Calculated properties

Fe2Ra3O8 (R-3m) by r2SCAN+U → calculated band gap 0.33 eV
CdAuCuGeTe4 (I-4), on the lattice of CuAuCdSiTe4 by PBEsol → calculated band gap 0.00 eV